Calculated properties

With r2SCAN+rVV10, we obtain for Rb2ZrCl8 [C2/m] an energy above hull of 70 meV/atom, a cohesive energy of 3.54 eV/atom and a density of 2.61 g/cm³. Calculations on Mg<sub>15</sub>NbSi<sub>16</sub>O<sub>48</sub>(110) [Cm] with r²SCAN yield a surface energy of 0.95 J/m2.